DFT results

formula, symmetry, theory, volume of the unit cell [Å³], number of formula units Z
orthorhombic GeSiO4, "Cmmm, No. 65", rigid-ion Morse (force field), 106.4, 2
zinc blende GaN, "F-43m, No. 216", revTPSS, 92.80, 4